Computed values

At the r²SCAN+rVV10 level, CsNp2Cl6 (space group C2/m, #12) shows a ΔE_hull of 135 meV atom⁻¹, a cohesive energy of the solid of 4.33 eV per atom, a density of 4.04 g/cm^3 and a formation energy per atom including spin-orbit coupling of -2.194 eV per atom. At the CAM-B3LYP level, HfSn2GeO8 (space group Pmmm, #47) shows a calculated bandgap energy of 6.24 eV. At the GGA-PBEsol level, RbAlS2 (space group Ama2, #40) shows an average ε_∞ of 3.235 and an orientationally averaged refractive index in the long-wavelength limit of 1.799. At the PBEsol+DMFT at 600 K with a fixed double counting level, Ni3Pd2Cu (space group P4/mmm) (double counting: fixed, bands: pbesol, kelvin: 600) shows a smaller of the magnetic-ion shares of the valence and conduction band edge states in DMFT, taken as 0 when no gap exists or a wide band sets it of 0.00 %.